According to r2SCAN meta-GGA, Ag1 O4 P1 Zn1 [I-4] has an εs of 7.
According to r2SCAN+rVV10 and HSE06, TcH3C2O2Cl2 [P-1] has an εs of 5.
According to AM05, NiAs-type MgTe [P63/mmc] (biaxial ε∥ = +3%, (11-20) plane) has an εs of 23. In the lab, unstrained MgTe (β, wurtzite, P63mc) shows a static permittivity of 6.1.
According to DFT (PBEsol), Br1 Cl2 Cs3 [P-6m2] (uniaxially strained by +1.6% along [0001], zero transverse strain) has an εs of 6.
According to r2SCAN+U and HSE06, Pr2NiO4 [P42/ncm] has an εs of 19.